At the DFT-r2SCAN level, the (01-11) surface of α-quartz SiO2 [P3221] (ending in O over Si, from the bulk band edges) shows a surface electron affinity of 1.75 eV. In experiments on SiO2 (amorphous), the surface electron affinity is 0.9 eV (298 K).
At the DFT-HSE06 level, the (011) surface of Li2CoSnS4 [Pc] (ending in 0.5 Li (out of LiS) over S, from the bulk band edges) shows a surface electron affinity of 3.50 eV.
At the r2SCAN+rVV10 level, the (101) surface of CuAuAl2Te4 [I-4] (ending in Cu over Te, from the bulk band edges) shows a surface electron affinity of 3.66 eV.
At the r2SCAN+U level, a (0001)-oriented surface of Sr$_3$MnSi$_2$O$_8$ [P-3m1] (O-terminated, with half a layer of Sr and Si beneath, from the bulk band edges) shows a surface electron affinity of 1.16 eV.